Simulation summary

monoclinic SrZrP2O8 (space group C2/m, monoclinic) by r²SCAN => volume of the unit cell 335.5 Å³, number of atoms in the cell 24
tetragonal K2BaPtO4 (space group I-4m2, tetragonal) by r²SCAN => volume of the conventional unit cell 277.8 Å³, number of atoms in the cell 16, volume per atom 17.36 Å³
monoclinic Rb3NaPbO4 (space group P2_1/c, monoclinic) by r²SCAN => conventional cell volume 755.6 Å³, number of formula units Z 4
cubic TaMo3 (space group Fm-3m, cubic) by GGA-PBE => unit-cell volume 261.8 Å³, number of atoms in the cell 16, volume per atom 16.36 Å³
tetragonal Pb2SnSe3 (space group I4/mmm, tetragonal) by GGA-PBEsol => conventional cell volume (12 atoms) 332.3 Å³
orthorhombic FePd2Pt (space group Pmmm, orthorhombic) by GGA-PBEsol => cell volume V (4 atoms) 56.34 Å³
tetragonal Zn3P2S8 (space group P-4n2, tetragonal) by rev-vdW-DF2 => volume of the conventional unit cell (26 atoms) 550.9 Å³
orthorhombic ordered Sn0.2Ge0.8Se (space group Immm, orthorhombic) by PET-OMat-S (machine-learned potential) => cell volume 475.8 Å³, number of atoms in the cell 20, volume per atom 23.79 Å³
tetragonal Cu2B3PS4 (space group I-4m2, tetragonal) by GGA-PBE => volume of the unit cell 277.2 Å³, number of formula units Z 2, volume per atom 13.86 Å³
monoclinic YIn2BiSeS3 (space group Pm, monoclinic) by r²SCAN => unit cell volume 224.0 Å³, number of atoms in the cell 8
tetragonal Y5Ru3 (space group I4/mcm, tetragonal) by r²SCAN => unit-cell volume 753.9 Å³, number of formula units Z 4
hexagonal MoNiP (space group P-62m, hexagonal) by r²SCAN => unit cell volume 109.2 Å³, number of formula units Z 3
monoclinic Ge5Si11 (space group Pm, monoclinic) by Tersoff (force field) => volume of the conventional unit cell 332.7 Å³, number of formula units Z 1
monoclinic Cd2Hg2SSe3 (space group Pm, monoclinic) by GGA-PBE => unit cell volume (8 atoms) 234.0 Å³
H5NBr2 (space group Imm2) by PET-MAD-S 1.6+D3(BJ) (machine-learned potential) => conventional cell volume 252.1 Å³, number of formula units Z 2
triclinic Gd2TaO5 (space group P-1, triclinic) by r²SCAN => volume of the conventional unit cell (48 atoms) 656.2 Å³
rock salt KBr (space group Fm-3m, cubic) by GGA-PBE => cell volume (Z = 4) 301.0 Å³, volume per atom 37.63 Å³
CuGaSnSe4 (space group Imma) by GGA-PBEsol => volume of the unit cell 623.9 Å³, number of atoms in the cell 28
tetragonal Zr3Sc3Ru2Pt4 (space group I4/mmm, tetragonal) by TM => cell volume (Z = 2) 421.4 Å³
tetragonal KAlH4 (space group I4_1/a, tetragonal) by r²SCAN => unit-cell volume (24 atoms) 360.0 Å³
monoclinic Hf2VSe6 (space group C2/m, monoclinic) by PBE+D3(BJ) => volume of the conventional unit cell (Z = 2) 402.6 Å³
monoclinic Sn2P2Se6 (space group P2_1/c, monoclinic) by r2SCAN+rVV10 => unit cell volume (Z = 2) 517.0 Å³, volume per atom 25.85 Å³
monoclinic Hf3TaS2Te5Se (space group Pm, monoclinic) by rVV10 => unit cell volume 334.6 Å³, number of atoms in the cell 12
rhombohedral SrAl (space group R-3m, rhombohedral) by PET-OMAD-S (machine-learned potential) => volume of the conventional unit cell (hexagonal axes, Z = 6) 431.4 Å³, volume per atom 35.95 Å³
monoclinic AlBN2 (space group Cm, monoclinic) by rev-vdW-DF2 => cell volume 72.77 Å³, number of formula units Z 2
CdZn2O3 (space group P3m1) by MACE-MPA-0 (machine-learned potential) => volume of the unit cell 165.9 Å³, number of formula units Z 2
trigonal RbNa5As2 (space group P3m1, trigonal) by r2SCAN+rVV10 => unit-cell volume 224.4 Å³, number of formula units Z 1
cubic ScPdCuSn (space group F-43m, cubic) by r2SCAN+SOC => unit cell volume (16 atoms) 270.0 Å³
SrGa5 (space group P6/mmm) by r²SCAN => conventional cell volume 124.9 Å³, number of formula units Z 1
InAs by MACE-MPA-0 (machine-learned potential) => unit cell volume 237.8 Å³, number of formula units Z 4
La2AgSn (space group P4/mmm) by r²SCAN => volume of the conventional unit cell (Z = 1) 118.6 Å³, volume per atom 29.65 Å³
2H-SiGe by WC => unit cell volume 85.64 Å³, number of formula units Z 2, volume per atom 21.41 Å³